compound	space group	case	theory	initial state part of the shift [eV]
NbVO4	I41md	V 2p core level, reference: vanadium, in space group 229	r²SCAN	0.54
O7 V3 Zn1	No. 2	V 2p core level, reference: vanadium, in space group 229	r²SCAN	1.87